DFT results

Q: What does DFT-r2SCAN give for La8CoNi2Ru [P2/m]?
A: The energy above the ground-state hull is 69 meV/atom, the crystal binding energy relative to isolated atoms is 4.46 eV/atom, the electronic density of states at the Fermi level N(E_F) is 0.78 per eV per atom, the bare electronic specific heat coefficient γ is 22.0 mJ/(mol K²) and the crystal density is 6.24 g/cc.

Q: What does DFT-r2SCAN give for In4ZrSc5 [Pmmm]?
A: The energy above the ground-state hull is 70 meV/atom, the crystal binding energy relative to isolated atoms is 3.96 eV/atom, the electronic density of states at the Fermi level N(E_F) is 0.69 per eV per atom, the bare electronic specific heat coefficient γ is 16.2 mJ/(mol K²) and the crystal density is 5.69 g/cc.

Task: estimate the PBEsol+DMFT result for Bi2Ni2LaMg [P-3m1].
Answer: electronic specific heat coefficient C_el/T 9.450 mJ/(mol K²)

Task: estimate the PBEsol+DMFT result for SiCo3Ge2 [P6/mmm].
Answer: electronic specific heat coefficient C_el/T 6.888 mJ/(mol K²)

Task: estimate the r²SCAN+rVV10 result for chalcopyrite AlCuTe2.
Answer: vibrational entropy at 50 K 22.8 J/(mol K), vibrational entropy at 100 K 58.4 J/(mol K), vibrational entropy at 200 K 112.0 J/(mol K), vibrational entropy at 298 K 148.0 J/(mol K), vibrational entropy at 600 K 215.6 J/(mol K) and vibrational entropy at 1000 K 266.0 J/(mol K)

Q: What does DFT-r2SCAN give for YPd4In2Al [R-3m]?
A: The energy above the ground-state hull is 62 meV/atom, the crystal binding energy relative to isolated atoms is 4.38 eV/atom, the electronic density of states at the Fermi level N(E_F) is 0.38 per eV per atom, the bare electronic specific heat coefficient γ is 7.20 mJ/(mol K²) and the crystal density is 9.02 g/cc.

Task: estimate the r²SCAN+rVV10 result for U3Ba2S8 [C2/m].
Answer: energy above the ground-state hull 87 meV/atom, crystal binding energy relative to isolated atoms 5.61 eV/atom, electronic density of states at the Fermi level N(E_F) 0.31 per eV per atom, bare electronic specific heat coefficient γ 9.5 mJ/(mol K²), crystal density 5.19 g/cc and ΔH_f (incl. SOC) -1.990 eV/atom

Task: estimate the DFT-r2SCAN result for MnNi4Pt [Cmmm].
Answer: energy above the ground-state hull 39 meV/atom, crystal binding energy relative to isolated atoms 4.80 eV/atom, electronic density of states at the Fermi level N(E_F) 0.67 per eV per atom, bare electronic specific heat coefficient γ 9.48 mJ/(mol K²), crystal density 11.27 g/cc and ΔH_f (incl. SOC) -0.210 eV/atom

Task: estimate the DFT-r2SCAN result for AlZnTiSc [I-4m2].
Answer: energy above the ground-state hull 66 meV/atom, crystal binding energy relative to isolated atoms 3.80 eV/atom, electronic density of states at the Fermi level N(E_F) 0.36 per eV per atom, bare electronic specific heat coefficient γ 3.44 mJ/(mol K²) and crystal density 4.44 g/cc

Q: What does DFT-r2SCAN give for La4CNF2 [P2/m]?
A: The energy above the ground-state hull is 38 meV/atom, the crystal binding energy relative to isolated atoms is 5.72 eV/atom, the electronic density of states at the Fermi level N(E_F) is 0.38 per eV per atom, the bare electronic specific heat coefficient γ is 7.12 mJ/(mol K²) and the crystal density is 6.79 g/cc.

Q: What does DFT-r2SCAN give for SnGa2Ba [Pnma]?
A: The energy above the ground-state hull is 67 meV/atom, the crystal binding energy relative to isolated atoms is 3.26 eV/atom, the electronic density of states at the Fermi level N(E_F) is 0.27 per eV per atom, the bare electronic specific heat coefficient γ is 2.56 mJ/(mol K²), the crystal density is 6.01 g/cc and the ΔH_f (incl. SOC) is -0.512 eV/atom.

Q: What does DFT-r2SCAN give for Mo3W2Nb [Imma]?
A: The energy above the ground-state hull is 25 meV/atom, the crystal binding energy relative to isolated atoms is 6.59 eV/atom, the electronic density of states at the Fermi level N(E_F) is 0.43 per eV per atom, the bare electronic specific heat coefficient γ is 6.12 mJ/(mol K²), the crystal density is 12.89 g/cc and the ΔH_f (incl. SOC) is -0.044 eV/atom.